Calculated properties

Crystal, Symmetry, Functional, Volume of the conventional unit cell (8 atoms) [Å³], Volume per atom [Å³]
zincblende cadmium telluride, "F-43m, cubic", PET-MAD-S 1.6+D3(BJ) (machine-learned potential), 276.1, 34.51